Mo1 S1 Sc2 in R-3m, #166 | DFT-r2SCAN (remark: another spin order may be lower) | magnetic moment 1.53 μB per formula unit
Eu1 In4 Pt1 in Cmcm, #63 | DFT-r2SCAN | magnetic moment 0.00 μB per formula unit
Mn1 Nb1 O4 in I4_1md, #109 | r2SCAN+rVV10 | magnetic moment 4.00 μB per formula unit
Fe1 Nb1 Si1 in P2_1/m, #11 | DFT-r2SCAN | magnetic moment 0.00 μB per formula unit
2H-AgInO2 in P63/mmc | r2SCAN+rVV10 | magnetic moment 0.00 μB per formula unit
As2 Ca9 Se6 in Cmcm, #63 | DFT-r2SCAN | magnetic moment 0.00 μB per formula unit
CsCl-type ScCo | DFT-r2SCAN | magnetic moment 0.00 μB per formula unit
MgTiNi2 in Fm-3m | DFT-r2SCAN | magnetic moment 0.00 μB per formula unit
Mn1 O4 Se1 in Cmcm, #63 | DFT (LDA) (remark: other calculations of this phase find no net moment) | magnetic moment 5.00 μB per formula unit
Zr9SnO20 in C2/m | DFT-r2SCAN | magnetic moment 0.00 μB per formula unit
Se6 Si1 Sn2 in C2/c, #15 | r2SCAN+rVV10 | magnetic moment 0.00 μB per formula unit
Bi3 La1 O2 S4 in Pmma, #51 | DFT-PBE | magnetic moment 0.00 μB per formula unit
dolomite-type MgSn(BO3)2 | DFT-r2SCAN | magnetic moment 0.00 μB per formula unit
Co1 Ir4 in R-3m, #166 | DFT-r2SCAN | magnetic moment 2.14 μB per formula unit
Ba2N in R-3m | r2SCAN+rVV10 | magnetic moment 0.00 μB per formula unit
Hf4 Pt1 Si5 in P-1, #2 | DFT-r2SCAN | magnetic moment 0.00 μB per formula unit
Sr3Ga3TaSi2O14 in P321 | r2SCAN+rVV10 | magnetic moment 0.00 μB per formula unit
Ca13 Nb3 O36 Si8 in P1, #1 | DFT-r2SCAN | magnetic moment 1.00 μB per formula unit
Ba1 Pt1 in P6_3/mmc, #194 | DFT-PBE | magnetic moment 0.00 μB per formula unit
Ga1 O6 Y3 in Ibca, #73 | r2SCAN+U | magnetic moment 0.00 μB per formula unit
TiNbO4 in I-4m2 | DFT-PBE | magnetic moment 0.67 μB per formula unit
In3S2 in R-3m | r2SCAN+rVV10 | magnetic moment 0.00 μB per formula unit
Al1 B1 Fe6 Ga1 in P-6, #174 | DFT (LDA) (remark: another spin order may be lower) | magnetic moment 12.01 μB per formula unit
Ca3As2 in R-3c | DFT-r2SCAN | magnetic moment 0.00 μB per formula unit